DFT results

Within GGA-PBEsol, Os3As2 (P-3m1) is found to have a lowest optical-branch frequency at the BZ center (negative for an imaginary mode) of 91.53 cm^-1.
AgGa5Se8 (C2) (at 300 K) was studied in r²SCAN, where its κ_ph equals 2.7 W m-1 K-1, its isotope-pure lattice thermal conductivity (LTC) equals 2.7 W m-1 K-1, its polycrystalline lattice thermal conductivity (100 nm grain size) equals 1.5 W m-1 K-1, its phononic thermal diffusivity equals 1.7 mm²/s, its volumetric heat capacity at constant volume equals 1.57 MJ/(m³ K) and its anharmonic linewidth/frequency (heat-capacity-weighted, %) equals 1.3.